First-principles data

Crystal; Space group; System; Theory; Result
Mg5Se4S; Immm; H_i center; r2SCAN with HSE06 band edges; "number of unpaired electrons in the +1 charge state 0.00; number of unpaired electrons in the 0 charge state 1; number of unpaired electrons in the -1 charge state 0.00"
Cd3(BO3)2; P-1; -; HSE06; computed energy band gap 3.35 eV
Hg2P3Cl; C2/c; free holes; r2SCAN + spin-orbit coupling; "peak relaxation-time-normalized power factor at 300 K 7.3 ×10¹⁰ W/(m K² s); peak relaxation-time-normalized power factor at 600 K 19 ×10¹⁰ W/(m K² s); peak relaxation-time-normalized power factor at 900 K 32 ×10¹⁰ W/(m K² s)"
InAsS; P21/m; ε = +2.4% along [100], all other strain components zero; BEEF-vdW; wavenumber of the lowest-lying optical phonon at the Brillouin zone centre (negative if imaginary) 46.71 cm-1
IrCa2B; R3m; -; Eliashberg theory (on r2SCAN's linear response, with PBEsol's spin-orbit correction); "r2SCAN electronic specific heat coefficient γ, including any spin-orbit correction 7.50 mJ/(mol K²); anisotropic Eliashberg T_c (r2SCAN, with any spin-orbit correction) 1.6 K; electron-phonon coupling constant 0.36; superconducting transition temperature from isotropic Eliashberg theory 0.0 K; r2SCAN λ⟨ω²⟩ with spin-orbit correction where applied 308 meV²; ω_log (r2SCAN, with any SOC correction) 15.8 meV"
Co2Y3Ge7; Cmmm; (111) facet, spin-unpolarized; r²SCAN; surface energy per unit area 1.17 J/m²
Pt3MgSr2Sb4; P-4m2; -; r²SCAN; "average Bader charge of Sr 1.45 e; average Bader charge of Mg 1.57 e; average Bader charge of Pt -1.20 e; average Bader charge of Sb -0.22 e"
V5P6O24Te; P1; -; r2SCAN+U; total m_s (with SOC) 3.00 μB per formula unit
NaPO3 (sodium metaphosphate); P-1; F_O center, 2i, frac. coords. 0.13 0.73 0.51, growth conditions minimizing the defect's E_form; r2SCAN with HSE06 band edges; "formation energy (charge +1, Fermi level at VBM) -2.63 eV; formation energy (charge 0, Fermi level at VBM) 2.20 eV; formation energy (charge -1, Fermi level at VBM) 6.16 eV"
YbN3O9; P21/c; -; r2SCAN+rVV10; "hull distance 0.0 meV atom⁻¹; cohesive energy per atom 4.24 eV/atom; density ρ 3.85 g/cm^3; formation energy with SOC -0.993 eV/atom"
Ba3RhZn2; Cmcm; -; r²SCAN; "density ρ 5.28 g/cm^3; formation energy with respect to competing phases 36 meV atom⁻¹; cohesive energy per atom 2.68 eV/atom; electronic density of states at the Fermi level N(E_F) 0.70 per eV per atom"
GaRhNiNb; I-4m2; -; r²SCAN; volume 14.1 Å³/atom
Sr17Ge6N14; P-1; -; r²SCAN; "m_e* at 11° from the ab-plane normal 0.19 m_e; effective mass of electrons at an angle of 19° to [110] 0.22 m_e; electron effective mass in a direction tilted 11 degrees from the a axis 0.24 m_e"
MnBiO4; Cmcm; -; r2SCAN+U; "absolute value of the nuclear quadrupole coupling constant of manganese 6.55 MHz; maximum manganese nuclear quadrupole resonance (NQR) frequency 1.88 MHz"
Zr6MnCsI14; Cmce; -; r2SCAN+rVV10; "effective mass of electrons along the crystallographic a axis 3.6 m_e; electron effective mass along b 3.9 m_e; c-axis electron effective mass 5.0 m_e"
Pt3Pd2; I4/mmm; -; r²SCAN; incompressibility 230 GPa